Computed values

1. tetragonal calcium lutetium oxide (Ca<sub>2</sub>Lu<sub>2</sub>O<sub>5</sub>) (#123): DFT (r2SCAN) cell volume 136.3 Å³, number of formula units Z 1